DFT results

Compound & Symmetry & Case & Theory & Lattice thermal conductivity in its best direction at 300 K by the Boltzmann equation in HSE06 [W/(m K)] & Mean lattice thermal conductivity with one isotope of each element at 300 K by the Boltzmann equation in HSE06 [W/(m K)] & Share of the heat-carrying phonons' scattering that is by four-phonon collisions at 300 K by the Boltzmann equation in HSE06 [%] & Free path beyond which half of the heat is carried at 300 K by the Boltzmann equation in HSE06 [nm] & Lattice thermal conductivity along a at 300 K by the Boltzmann equation in HSE06 [W/(m K)] & Lattice thermal conductivity along b at 300 K by the Boltzmann equation in HSE06 [W/(m K)] \\
\hline
tetragonal TiOS & I4/m, no. 87 & temperature: 300 & HSE06 & 4.96 & 3.28 & 11.0 & 17.5 & 2.43 & 2.43 \\